Simulation summary

Task: estimate the r²SCAN+rVV10 result for Ag6Ba5C32 in P2/m.
Answer: net magnetic moment 0.00 μB per formula unit

Task: estimate the r²SCAN+SOC result for MnSe in P63/mmc (remark: not the ground state).
Answer: magnetic moment per formula unit 4.47 μB

Task: estimate the r²SCAN result for Y5Sb3 in P63/mcm (remark: the magnetic order is undecided).
Answer: magnetic moment 1.26 μB per formula unit

Task: estimate the r²SCAN result for CrFe3Ni12 in P4/mmm.
Answer: magnetic moment 20.39 μB per formula unit

Task: estimate the r²SCAN result for Fe3GeMn2 in I41/amd.
Answer: net moment 14.38 μB/formula unit

Task: estimate the r²SCAN result for Ba2YbSbO6 in Fm-3m.
Answer: magnetic moment 1.0 μB/formula unit

Q: What does r²SCAN give for thiospinel CuS4V2?
A: The net moment per formula unit is 3.00 μB.

Task: estimate the r²SCAN result for SrIr2O5 in Cmcm.
Answer: total magnetic moment 0.00 μB/formula unit

Task: estimate the r²SCAN result for B3Ir4 in Immm.
Answer: total spin moment 0.00 μB/formula unit

Task: estimate the r²SCAN result for ClK3O in R-3c.
Answer: net magnetic moment 0.00 μB/formula unit

Task: estimate the r²SCAN+rVV10 result for Li2NdZn4 in I4/mmm (remark: 4f moments left out).
Answer: net moment 0.00 μB per formula unit

Q: What does r²SCAN give for PaIr3 in Pm-3m?
A: The magnetic moment per formula unit is 0.00 μB.

Task: estimate the r²SCAN+rVV10 result for Co2GaSbTa2 in Pmc21 (remark: the magnetic order is undecided).
Answer: magnetic moment 1.94 μB/formula unit

Q: What does GGA-PBE give for BSbZr3 in Pm-3m?
A: The net moment per formula unit is 0.00 μB.

Task: estimate the r²SCAN+U result for MnO4Tc in I41md.
Answer: total spin moment per formula unit 1.99 μB

Q: What does GGA-PBE give for As3BiRh6Sb in P-6m2?
A: The net magnetic moment is 0.00 μB/formula unit.

Task: estimate the optPBE-vdW result for Al2FeMn3Zn2 in Fmmm (remark: another spin order may be lower).
Answer: magnetic moment 9.92 μB/formula unit

Q: What does r²SCAN give for Bi2Hg2Sr in I41/amd?
A: The net moment per formula unit is 0.00 μB.

Task: estimate the r²SCAN result for N6Ti3W in R-3.
Answer: magnetic moment 0.00 μB per formula unit

Q: What does r²SCAN+rVV10 give for alpha-CN2Sr?
A: The net magnetic moment is 0.00 μB per formula unit.

Task: estimate the r²SCAN+rVV10 result for Pb4SnTe5 in R-3m.
Answer: net magnetic moment per formula unit 0.00 μB

Task: estimate the r²SCAN result for Co3Cu3O8W in R-3m (remark: another spin order may be lower).
Answer: net moment per formula unit 8.00 μB

Task: estimate the PBEsol+SOC result for CuKSe3U in Cmcm.
Answer: total spin moment 1.65 μB/formula unit

Task: estimate the SOGGA result for Co3Pt2Rh in P-3m1 (remark: another spin order may be lower).
Answer: magnetic moment 6.85 μB per formula unit

Q: What does GGA-PBEsol give for LiNbO3-type MnO3Ti (remark: not the ground state)?
A: The magnetic moment per formula unit is 5.0 μB.

Task: estimate the r²SCAN result for Sr3WCr2MnCu2 in P3m1 (remark: the magnetic order is undecided).
Answer: total magnetic moment 1.61 μB per formula unit

Task: estimate the r²SCAN result for GaInMgO4 in R3m.
Answer: total spin moment 0.00 μB/formula unit

Task: estimate the r²SCAN result for BiCa9Li2Ni4O32Si8 in P1 (remark: the magnetic order is undecided).
Answer: net moment per formula unit 7.00 μB

Task: estimate the r²SCAN+U result for Cr3Cu3Li4O16Te2 in P1.
Answer: net magnetic moment 3.00 μB/formula unit

Task: estimate the r²SCAN result for Sr3PbAl2Sb2O12 in P-4m2.
Answer: magnetic moment 0.00 μB/formula unit

Q: What does r²SCAN give for VNiSn in P63/mmc?
A: The net magnetic moment is 0.00 μB per formula unit.

Q: What does r²SCAN+U give for F9LiRb3V2 in C2/m?
A: The total spin moment is 0.00 μB/formula unit.